crystal & symmetry & functional & lowest q = 0 optical phonon frequency ν_opt (minus sign if imaginary) [1/cm] & orientation-averaged linear thermal expansion coefficient αL(300 K) [ppm/K] & thermodynamic Grüneisen parameter γth at 300 K & heat capacity at constant pressure (300 K) [J/(mol K)] & third-law entropy at 298.15 K [J/(mol K)] \\
\hline
CaCu2SiS2Se2 & Fmm2 & r2SCAN & 54.10 & 11.96 & 1.240 & 183.44 & 264.80 \\
Ir2Ru & Immm & PBEsol & 132.2 & 6.211 & 2.420 & 73.74 & 98.40 \\